Computed values

Q: What does PBEsol+DMFT give for D022 VNi3 [I4/mmm]?
A: The Sommerfeld constant is 7.620 mJ/(mol K²).

Q: What does PBEsol+DMFT give for VFeMnGeN [Fmmm]?
A: The Sommerfeld constant is 30.730 mJ/(mol K²).